Calculated properties

crystal; space group; theory; color coordinate L*; CIELAB a*; colour coordinate b*; C*ab
BiPdTi; I4/mmm, No. 139; r2SCAN meta-GGA; 75; 0.00; 2; 2
ZrZnSi; Pnma; r2SCAN meta-GGA; 77; 1; 4; 4